PBE+U run on HoInV2O8 in P4/nnc finished: conventional cell volume = 278.9 Å³, number of atoms in the cell = 24
rev-vdW-DF2 run on Hf2Ta2Te3SSe4 in Cm finished: conventional cell volume = 597.3 Å³, number of atoms in the cell = 24
r2SCAN run on BaB2HfO6 in R-3 finished: cell volume V (hexagonal axes, 30 atoms) = 388.0 Å³, volume per atom = 12.93 Å³
PBEsol run on Zn2Ge2C3 in R3m finished: volume of the conventional unit cell (hexagonal axes) = 254.3 Å³, number of formula units Z = 3, volume per atom = 12.11 Å³